Zr-V-Pt compound Zr2V3Pt in P63/mmc, (10-10) surface, 4.4 Å thin film by DFT (PBEsol) -> surface energy γ 2.46 J/m2
Sr-Mg-In compound SrMg2In in Cmcm by r2SCAN meta-GGA (remark: metallic, and in good metals electrons carry most of the heat) -> bulk-to-shear modulus ratio 1.79, longitudinal sound velocity 4.04 km s⁻¹, shear-wave speed c_s 2.29 km s⁻¹, mean sound velocity v_m 2.54 km s⁻¹, θ_D 244 K, κ_L,min 0.50 W/(m·K)
gallium telluride Ga2Te5 in Cmc21 by r2SCAN + spin-orbit coupling (remark: The undoped crystal's own electrons and holes change the coefficient by 10 μV/K or more up to 10¹⁹ per cm³ at 900 K, and the second set's often at heavier doping and lower temperature too. Those values hang on the gap, and on giving electrons and holes the same relaxation time. r2SCAN usually makes a gap too narrow) -> S (undoped, τ ∝ 1/DOS, 600 K) -256 μV K⁻¹, S (undoped, τ ∝ 1/DOS, 900 K) -253 μV K⁻¹
Al2TaC2 in Imm2 by r2SCAN meta-GGA -> D(E) averaged from about 0.4 eV below to about 0.4 eV above E_F 0.344 states/eV per atom, E − E(C2/c ordering) 16.06 meV/atom
scandium silicide Sc2Si in P-62m by r2SCAN meta-GGA -> mean atomic volume 20.3 Å^3/atom
Ti2TaAu in P4/mmm by r2SCAN meta-GGA -> average volume of titanium atoms by Bader partitioning 11.2 Å3, average volume of tantalum atoms by Bader partitioning 21.7 Å3, average volume of gold atoms by Bader partitioning 23.9 Å3
La-Sc-Ag compound La2ScAg2 in P4/mbm by r2SCAN meta-GGA -> DOS at the Fermi level 1.16 per eV per atom
niobium sulfide Nb21S8 in I4/m, absolute temperature 300 K by r2SCAN meta-GGA -> median mean free path of heat-carrying phonons 36 nm, v_median of heat-carrying phonons 2.9 km s⁻¹, median lifetime of heat-carrying phonons 13 ps